Calculated properties

Within r2SCAN, MgSnF4 in C2/c is found to have a single-crystal elastic constant C44 of 37.1 GPa, a single-crystal elastic constant C55 of 39.3 GPa, a single-crystal elastic constant C66 of 21.6 GPa, a single-crystal elastic constant C15 of 2.3 GPa, a single-crystal elastic constant C25 of 5.1 GPa and a single-crystal elastic constant C35 of 4.5 GPa.

Within r2SCAN, SrBi2InO6 in R3 is found to have a single-crystal elastic constant C15 of 5.8 GPa.

Within r2SCAN, Ba2Ir4In13 in Cmc2_1 is found to have a single-crystal elastic constant C44 of 32.4 GPa, a single-crystal elastic constant C55 of 43.1 GPa and a single-crystal elastic constant C66 of 42.8 GPa.

Within r2SCAN, Y2CoGa4Ge2 in I4/mmm is found to have a single-crystal elastic constant C11 of 178 GPa, a single-crystal elastic constant C12 of 44.9 GPa, a single-crystal elastic constant C13 of 49.5 GPa, a single-crystal elastic constant C33 of 188 GPa, a single-crystal elastic constant C44 of 50.0 GPa and a single-crystal elastic constant C66 of 61.2 GPa.

Within r2SCAN, Sr3Ag2Ga4 in C2/m is found to have a single-crystal elastic constant C46 of -2.4 GPa.

HfIr2Al3 in Pmc2_1 was studied in r2SCAN, where its single-crystal elastic constant C44 equals 70.4 GPa, its single-crystal elastic constant C55 equals 82.5 GPa and its single-crystal elastic constant C66 equals 82.5 GPa.

Within r2SCAN, HfCr2Pt9 in P4/mmm is found to have a single-crystal elastic constant C11 of 337 GPa, a single-crystal elastic constant C12 of 189 GPa, a single-crystal elastic constant C13 of 190 GPa, a single-crystal elastic constant C33 of 337 GPa, a single-crystal elastic constant C44 of 110 GPa and a single-crystal elastic constant C66 of 112 GPa.

Within r2SCAN, LiClO4·H2O in C2/c is found to have a single-crystal elastic constant C46 of 0.1 GPa.

MgV5O12 in P1 was studied in r2SCAN+U, where its single-crystal elastic constant C45 equals -3.5 GPa, its single-crystal elastic constant C46 equals -2.4 GPa and its single-crystal elastic constant C56 equals -0.9 GPa.

CeIrSb in Pnma was studied in r2SCAN, where its single-crystal elastic constant C44 equals 53.0 GPa, its single-crystal elastic constant C55 equals 50.9 GPa and its single-crystal elastic constant C66 equals 44.3 GPa.

Ba2Cd(BO3)2 in C2/m was studied in r2SCAN, where its single-crystal elastic constant C11 equals 178 GPa, its single-crystal elastic constant C12 equals 77.3 GPa, its single-crystal elastic constant C13 equals 44.3 GPa, its single-crystal elastic constant C22 equals 216 GPa, its single-crystal elastic constant C23 equals 57.9 GPa and its single-crystal elastic constant C33 equals 102 GPa.

Within r2SCAN, Ta3Ru3Pt2 in Pmmm is found to have a single-crystal elastic constant C11 of 455 GPa, a single-crystal elastic constant C12 of 216 GPa, a single-crystal elastic constant C13 of 195 GPa, a single-crystal elastic constant C22 of 395 GPa, a single-crystal elastic constant C23 of 222 GPa and a single-crystal elastic constant C33 of 388 GPa.

FeRh2Ir in I4/mmm was studied in r2SCAN, where its single-crystal elastic constant C11 equals 378 GPa, its single-crystal elastic constant C12 equals 226 GPa, its single-crystal elastic constant C13 equals 191 GPa, its single-crystal elastic constant C33 equals 436 GPa, its single-crystal elastic constant C44 equals 182 GPa and its single-crystal elastic constant C66 equals 188 GPa.

SmTiO3Cl in C2/m was studied in r2SCAN, where its single-crystal elastic constant C11 equals 184 GPa, its single-crystal elastic constant C12 equals 75.6 GPa, its single-crystal elastic constant C13 equals 69.2 GPa, its single-crystal elastic constant C22 equals 179 GPa, its single-crystal elastic constant C23 equals 54.8 GPa and its single-crystal elastic constant C33 equals 124 GPa.

Fe4CoNi in C2/m was studied in r2SCAN, where its single-crystal elastic constant C44 equals 104 GPa, its single-crystal elastic constant C55 equals 94.7 GPa, its single-crystal elastic constant C66 equals 119 GPa, its single-crystal elastic constant C15 equals -31.9 GPa, its single-crystal elastic constant C25 equals -5.7 GPa and its single-crystal elastic constant C35 equals 30.9 GPa.

Within r2SCAN, Hf2NiPd in C2/m is found to have a single-crystal elastic constant C44 of 48.6 GPa, a single-crystal elastic constant C55 of 53.0 GPa, a single-crystal elastic constant C66 of 41.0 GPa, a single-crystal elastic constant C15 of -4.1 GPa, a single-crystal elastic constant C25 of -7.9 GPa and a single-crystal elastic constant C35 of 10.1 GPa.

BaAg2AlSe4 in I222 was studied in r2SCAN+rVV10, where its single-crystal elastic constant C44 equals 17.5 GPa, its single-crystal elastic constant C55 equals 14.5 GPa and its single-crystal elastic constant C66 equals 24.9 GPa.

Within r2SCAN, Lu2Zr2O7 in C2/m (remark: elastically unstable) is found to have a single-crystal elastic constant C46 of 21.7 GPa.

Within r2SCAN, La4Pt2Au3 in P-3m1 is found to have a single-crystal elastic constant C11 of 127 GPa, a single-crystal elastic constant C12 of 81.8 GPa, a single-crystal elastic constant C13 of 64.1 GPa, a single-crystal elastic constant C33 of 62.4 GPa, a single-crystal elastic constant C44 of 21.7 GPa and a single-crystal elastic constant C14 of 3.8 GPa.

Within r2SCAN+rVV10, CuAlP2S6 in R3 is found to have a single-crystal elastic constant C11 of 145 GPa, a single-crystal elastic constant C12 of 40.9 GPa, a single-crystal elastic constant C13 of 4.2 GPa, a single-crystal elastic constant C33 of 36.2 GPa, a single-crystal elastic constant C44 of 7.4 GPa and a single-crystal elastic constant C14 of -0.9 GPa.

TiFeNi2 in P4/mmm was studied in r2SCAN, where its single-crystal elastic constant C11 equals 249 GPa, its single-crystal elastic constant C12 equals 160 GPa, its single-crystal elastic constant C13 equals 138 GPa, its single-crystal elastic constant C33 equals 305 GPa, its single-crystal elastic constant C44 equals 130 GPa and its single-crystal elastic constant C66 equals 149 GPa.

SrRh(PO4)2 in C2/m was studied in r2SCAN, where its single-crystal elastic constant C11 equals 118 GPa, its single-crystal elastic constant C12 equals 54.0 GPa, its single-crystal elastic constant C13 equals 29.8 GPa, its single-crystal elastic constant C22 equals 220 GPa, its single-crystal elastic constant C23 equals 80.9 GPa and its single-crystal elastic constant C33 equals 132 GPa.

AgNi2TeO6 in P1 was studied in r2SCAN+U, where its single-crystal elastic constant C45 equals 0.1 GPa, its single-crystal elastic constant C46 equals 4.2 GPa and its single-crystal elastic constant C56 equals -7.3 GPa.

C10H6Cl2N2S2 in P-1 was studied in r2SCAN+rVV10, where its single-crystal elastic constant C24 equals 2.5 GPa, its single-crystal elastic constant C25 equals -0.8 GPa, its single-crystal elastic constant C26 equals -1.2 GPa, its single-crystal elastic constant C34 equals -6.8 GPa, its single-crystal elastic constant C35 equals -3.1 GPa and its single-crystal elastic constant C36 equals 0.3 GPa.

MnCrSnO6 in P42nm was studied in r2SCAN+U, where its single-crystal elastic constant C11 equals 300 GPa, its single-crystal elastic constant C12 equals 208 GPa, its single-crystal elastic constant C13 equals 160 GPa, its single-crystal elastic constant C33 equals 453 GPa, its single-crystal elastic constant C44 equals 107 GPa and its single-crystal elastic constant C66 equals 229 GPa.

CH4Co2O7P2 in C2/c was studied in r2SCAN+rVV10, where its single-crystal elastic constant C44 equals 49.7 GPa, its single-crystal elastic constant C55 equals 27.0 GPa, its single-crystal elastic constant C66 equals 26.0 GPa, its single-crystal elastic constant C15 equals -7.1 GPa, its single-crystal elastic constant C25 equals 2.3 GPa and its single-crystal elastic constant C35 equals 5.1 GPa.

Within r2SCAN+U, CrSnAsO6 in P42nm is found to have a single-crystal elastic constant C11 of 295 GPa, a single-crystal elastic constant C12 of 193 GPa, a single-crystal elastic constant C13 of 148 GPa, a single-crystal elastic constant C33 of 501 GPa, a single-crystal elastic constant C44 of 120 GPa and a single-crystal elastic constant C66 of 229 GPa.

Hf2MnZn in P4/mmm was studied in r2SCAN, where its single-crystal elastic constant C11 equals 258 GPa, its single-crystal elastic constant C12 equals 82.7 GPa, its single-crystal elastic constant C13 equals 103 GPa, its single-crystal elastic constant C33 equals 194 GPa, its single-crystal elastic constant C44 equals 69.9 GPa and its single-crystal elastic constant C66 equals 72.0 GPa.

Within r2SCAN+U, Ba3Ta2VO9 in P-3m1 is found to have a single-crystal elastic constant C11 of 278 GPa, a single-crystal elastic constant C12 of 84.8 GPa, a single-crystal elastic constant C13 of 85.1 GPa, a single-crystal elastic constant C33 of 277 GPa, a single-crystal elastic constant C44 of 98.0 GPa and a single-crystal elastic constant C14 of -3.6 GPa.

AuIn3O6 in P-1 was studied in r2SCAN, where its single-crystal elastic constant C45 equals 1.5 GPa, its single-crystal elastic constant C46 equals -7.0 GPa and its single-crystal elastic constant C56 equals -3.0 GPa.

HfAuZn11 in C2/m was studied in r2SCAN, where its single-crystal elastic constant C46 equals -2.2 GPa.

MnSnSe4 in P2/m was studied in r2SCAN+rVV10, where its single-crystal elastic constant C46 equals -0.3 GPa.